Computed values

Ag2CuAsO4 (P1), interstitial H, in the growth that favours it most
functional: r2SCAN with HSE06 band edges
E_form (E_F at midgap): 0.82 eV

Zn2SeO3F2 (Pnma, #62), at 300 K
functional: DFT (r2SCAN)
lattice heat conductivity: 3.2 W/(m K)
lattice thermal conductivity κ_l in the absence of isotopic disorder: 3.3 W/(m K)
phonon thermal conductivity κ_ph in grains of size 100 nm: 2.5 W/(m K)
lattice thermal diffusivity (D_lat): 1.2 mm²/s
C_V/V: 2.79 MJ/(m³ K)
anharmonic phonon line width in % of frequency (heat-capacity-weighted average): 3.0

Ir2Si3S3 (R-3, #148)
functional: r2SCAN+rVV10
volume: 16.9 Å³ per atom

Fe7Hf4Si6 (Im-3m, #229)
functional: DFT (r2SCAN)
volume dependence of the magnetic moment, ∂ln m/∂ln V: 2.20
B: 168 GPa